Calculated properties

| formula | space group | system | functional | thermopower S with 1e+18 carriers/cm³ at 900 K [uV/K] | thermopower S with 1e+19 carriers/cm³ at 900 K [uV/K] | thermopower S with 1e+20 carriers/cm³ at 900 K [uV/K] | thermopower S with 1e+21 carriers/cm³ at 900 K [uV/K] |
|---|---|---|---|---|---|---|---|
| brenkite (Ca2(CO3)F2) | - | n-type carriers | r2SCAN with spin–orbit coupling | -809 | -611 | -412 | -210 |
| Ag2CdGeS4 | I-42m | hole-type charge carriers | HSE06 with spin–orbit coupling | 766 | 568 | 371 | 187 |